HSE06 predicts that L21 AlCu2Ti has a volume of the conventional unit cell (Z = 4) of 216.6 Å³ and a volume per atom of 13.54 Å³.
r²SCAN predicts that Ca2SrO3 [C2/m, No. 12] has a unit cell volume of 357.1 Å³ and a number of formula units Z of 4.
r²SCAN predicts that Sn2Cu2Sm [P4/nmm, No. 129] has a conventional cell volume of 205.6 Å³ and a number of formula units Z of 2.
r2SCAN+U+rVV10 predicts that V3Cl5F [P-1, No. 2] has a unit-cell volume of 361.1 Å³ and a number of formula units Z of 2.
r²SCAN predicts that ZrBe13 [Fm-3c] has a cell volume of 999.0 Å³ and a number of formula units Z of 8.
GGA-PBE gives Ni3IrSi4 [Pm, No. 6] a volume of the unit cell of 103.1 Å³, a number of formula units Z of 1 and a volume per atom of 12.89 Å³.
GGA-PBEsol gives Al3Mo2B10 [P6/mmm, No. 191] a unit cell volume of 127.6 Å³ and a number of formula units Z of 1.
GGA-PBEsol predicts that CoFeF6 [R-3, No. 148] has a unit cell volume (hexagonal axes, 24 atoms) of 300.2 Å³ and a volume per atom of 12.51 Å³.
revPBE+D3 gives La2Zr2O7 [Fd-3m] a unit cell volume (Z = 8) of 1258 Å³ and a volume per atom of 14.30 Å³.
r²SCAN gives Au4MnTi [P4/mmm, No. 123] a unit cell volume of 101.3 Å³ and a number of formula units Z of 1.
r²SCAN predicts that Ca3TeSe2 [C2/m] has a conventional cell volume of 676.8 Å³ and a number of formula units Z of 4.
r²SCAN predicts that ZrPbBa2O6 [Fm-3m, No. 225] has a cell volume V of 610.4 Å³ and a number of formula units Z of 4.
r²SCAN gives AlAs [P4_2/mnm, No. 136] a cell volume (8 atoms) of 191.5 Å³.
r²SCAN gives Al5Ti2Hf [I4/mmm, No. 139] a volume of the conventional unit cell (Z = 2) of 262.6 Å³ and a volume per atom of 16.41 Å³.
PET-OMAD-S (machine-learned potential) predicts that WGe2 [Fmmm, No. 69] has a conventional cell volume of 178.8 Å³, a number of formula units Z of 4 and a volume per atom of 14.90 Å³.
PET-OMat-S+D3(BJ) (machine-learned potential) gives As3PSe6 [Pm, No. 6] a unit-cell volume (10 atoms) of 226.6 Å³.
PET-MAD-S 1.6 (machine-learned potential) gives Cu4YCa [F-43m, No. 216] a unit cell volume of 404.6 Å³ and a number of atoms in the cell of 24.
LDA gives CuAu [I4_1/amd, No. 141] a conventional cell volume (8 atoms) of 111.7 Å³.
r²SCAN gives RbKSiF6 [F-43m] a unit-cell volume (36 atoms) of 559.4 Å³.
PW91 predicts that Sn2NaAs2 [R-3m, No. 166] has a volume of the conventional unit cell (hexagonal axes) of 408.4 Å³ and a number of formula units Z of 3.
r²SCAN gives Pd8Fe [I4/mmm, No. 139] a cell volume V of 264.4 Å³ and a number of formula units Z of 2.
MACE-MPA-0 (machine-learned potential) gives Mg3GeZn2O6 [P1, No. 1] a volume of the conventional unit cell (12 atoms) of 152.0 Å³.
MACE-MPA-0 (machine-learned potential) predicts that TaInO4 [Cmmm, No. 65] has a unit cell volume (Z = 2) of 154.3 Å³ and a volume per atom of 12.85 Å³.
HSE06+D3 gives Hf2Te3SeCl4 [Cm, No. 8] a volume of the conventional unit cell of 561.9 Å³ and a number of formula units Z of 2.
HSE06 predicts that PtLaGe2Si [I4mm, No. 107] has a volume of the unit cell of 194.2 Å³, a number of atoms in the cell of 10 and a volume per atom of 19.42 Å³.
r²SCAN predicts that AgNaCsF6 [P4/nmm, No. 129] has a unit cell volume of 344.9 Å³ and a number of atoms in the cell of 18.
r2SCAN+D3(BJ) predicts that As4SeS3Cl4 [Cm] has a volume of the unit cell (Z = 2) of 593.5 Å³.
r2SCAN+rVV10 gives Mg2NaCsP2 [P4mm, No. 99] a cell volume of 160.3 Å³ and a number of atoms in the cell of 6.
r²SCAN predicts that Cu2SrLi4 [Cmmm, No. 65] has a volume of the unit cell of 288.3 Å³ and a number of atoms in the cell of 14.
LAK predicts that Al2AsP [P-4m2, No. 115] has a cell volume V of 88.40 Å³ and a number of formula units Z of 1.
LDA predicts that KPCO [R3m, No. 160] has a unit cell volume (hexagonal axes) of 283.7 Å³, a number of atoms in the cell of 12 and a volume per atom of 23.64 Å³.
r²SCAN gives CdScCsF6 [P312, No. 149] a unit-cell volume of 183.9 Å³ and a number of atoms in the cell of 9.